With r2SCAN, we obtain for Au3 Ba1 Cu2 (P6/mmm, No. 191) a field gradient Vzz (Ba) of 12.7 ×10²¹ V/m², a field gradient's asymmetry (Ba) of 0.00, a quadrupole coupling size (Ba) of 72.7 MHz, a highest NQR line (Ba) of 36.3 MHz, a field gradient Vzz (Cu) of -2.53 ×10²¹ V/m² and a field gradient's asymmetry (Cu) of 0.00.

With r2SCAN, we obtain for Au1 Ca1 In3 (I4mm, No. 107) a field gradient Vzz (Ca) of 1.95 ×10²¹ V/m², a field gradient's asymmetry (Ca) of 0.00, a quadrupole coupling size (Ca) of 1.92 MHz and a highest NQR line (Ca) of 0.412 MHz.

With r²SCAN+U, we obtain for gammas-Li2FeSiO4 a field gradient Vzz (Fe) of 11.8 ×10²¹ V/m², a field gradient's asymmetry (Fe) of 0.98, a field gradient Vzz (Si) of -0.28 ×10²¹ V/m² and a field gradient's asymmetry (Si) of 0.81.

Calculations on mückeite (BiCuNiS3) with r2SCAN yield a field gradient Vzz (Bi) of -33.4 ×10²¹ V/m², a field gradient's asymmetry (Bi) of 0.74, a quadrupole coupling size (Bi) of 341 MHz, a highest NQR line (Bi) of 54.3 MHz, a field gradient Vzz (Cu) of 2.12 ×10²¹ V/m² and a field gradient's asymmetry (Cu) of 0.20.

With r²SCAN+rVV10, we obtain for Cl1 In1 O3 Se1 (Pbca, No. 61) a field gradient Vzz (Cl) of -11.6 ×10²¹ V/m², a field gradient's asymmetry (Cl) of 0.10, a quadrupole coupling size (Cl) of 22.8 MHz and a highest NQR line (Cl) of 11.4 MHz.

With r²SCAN+U, we obtain for Fe2 O12 P3 V1 (C2/c, No. 15) a field gradient Vzz (Fe) of 2.55 ×10²¹ V/m², a field gradient's asymmetry (Fe) of 0.29, a field gradient Vzz (V) of -7.90 ×10²¹ V/m², a field gradient's asymmetry (V) of 0.51, a quadrupole coupling size (V) of 9.93 MHz and a highest NQR line (V) of 2.07 MHz.

With r2SCAN, we obtain for AuSb(PO4)2 (C2/m) a field gradient Vzz (Sb) of -5.13 ×10²¹ V/m², a field gradient's asymmetry (Sb) of 0.37, a quadrupole coupling size (Sb) of 67.3 MHz, a highest NQR line (Sb) of 19.7 MHz, a field gradient Vzz (P) of -4.08 ×10²¹ V/m² and a field gradient's asymmetry (P) of 0.34.

Calculations on Fe2NiPt8 (C2/m) with r2SCAN yield a field gradient Vzz (Fe) of -1.24 ×10²¹ V/m², a field gradient's asymmetry (Fe) of 0.38, a field gradient Vzz (Ni) of 4.72 ×10²¹ V/m², a field gradient's asymmetry (Ni) of 0.45, a quadrupole coupling size (Ni) of 18.5 MHz and a highest NQR line (Ni) of 9.56 MHz.